Simulation summary

Within DFT-r2SCAN, Ca2FeIrO6 (C2/m, monoclinic) is found to have a unit cell volume (20 atoms) of 227.6 Å³. SrAg2GeS4 (Ama2) was studied in HSE06+D3, where its unit cell volume (Z = 4) equals 679.0 Å³. GeIr2Ni2Si (P4mm, tetragonal) was studied in MACE-MPA-0 (machine-learned potential), where its unit cell volume equals 76.93 Å³ and its number of formula units Z equals 1. Within vdW-DF2, Ag2SnTiTe4 (Fmm2) is found to have a unit cell volume of 1195 Å³ and a number of atoms in the cell of 32. Within DFT-PBEsol, O8TiW3 (P2/m, monoclinic) is found to have a unit cell volume (Z = 1) of 130.7 Å³. Zr3In (Pm-3m) was studied in DFT-r2SCAN, where its unit cell volume equals 89.04 Å³ and its number of formula units Z equals 1. MoSi2Ti (Pmm2, orthorhombic) was studied in PET-OMAD-S (machine-learned potential), where its unit cell volume (Z = 1) equals 56.89 Å³. Within r2SCAN+rVV10, HgI6W (P4_2/mcm, tetragonal) is found to have a unit cell volume (16 atoms) of 601.3 Å³. Within MACE-MPA-0 (machine-learned potential), Y2PdGe (Amm2) is found to have a unit cell volume (8 atoms) of 185.2 Å³. Within DFT-r2SCAN, AlCo (P2_13, cubic) is found to have a unit cell volume of 94.08 Å³ and a number of formula units Z of 4. Within DFT-r2SCAN, Nb2O7Sr2 (C2/m, monoclinic) is found to have a unit cell volume of 392.5 Å³ and a number of atoms in the cell of 22. Within DFT-r2SCAN, Ga2Al2NSb3 (R3m) is found to have a unit cell volume (hexagonal axes) of 591.4 Å³, a number of formula units Z of 3 and a volume per atom of 24.64 Å³. stannite CdCu2S4Sn (I-42m, tetragonal) was studied in DFT-PBEsol, where its unit cell volume (16 atoms) equals 332.1 Å³ and its volume per atom equals 20.76 Å³. Within DFT-PBEsol, Ag2SbS3 (Imm2) is found to have a unit cell volume of 274.6 Å³ and a number of atoms in the cell of 12. Within SevenNet-l3i5 (machine-learned potential), AlGeSm (I4_1md, tetragonal) is found to have a unit cell volume (12 atoms) of 262.9 Å³. PdTe2 (P-3m1, trigonal) was studied in DFT-PBEsol, where its unit cell volume equals 71.68 Å³, its number of formula units Z equals 1 and its volume per atom equals 23.89 Å³. In3Pd (Pm-3m, cubic) was studied in PET-OMat-S (machine-learned potential), where its unit cell volume equals 87.94 Å³, its number of atoms in the cell equals 4 and its volume per atom equals 21.98 Å³. GaNaS2 (I-42d, tetragonal) was studied in PET-MAD-S 1.6 (machine-learned potential), where its unit cell volume equals 364.3 Å³ and its number of formula units Z equals 4. Sr2TiNbSe6 (P-3m1) was studied in DFT-PBE, where its unit cell volume equals 258.1 Å³, its number of atoms in the cell equals 10 and its volume per atom equals 25.81 Å³. PdRhY2 (P4/mmm, tetragonal) was studied in DFT-r2SCAN, where its unit cell volume (Z = 1) equals 82.60 Å³. AgGa2Ge (P4/mmm) was studied in DFT-r2SCAN (remark: doubtful: it relaxed to a cell whose proportions differ from the given one's by over 8%), where its unit cell volume (4 atoms) equals 71.83 Å³. Within DFT-r2SCAN, NdCuAg (C2/m) is found to have a unit cell volume (12 atoms) of 251.9 Å³ and a volume per atom of 20.99 Å³. AsLuO4 (I4_1/amd, tetragonal) was studied in DFT-r2SCAN, where its unit cell volume equals 301.7 Å³ and its number of atoms in the cell equals 24. C4V3Zr (R-3m, rhombohedral) was studied in DFT-PBEsol, where its unit cell volume (hexagonal axes) equals 231.9 Å³ and its number of atoms in the cell equals 24.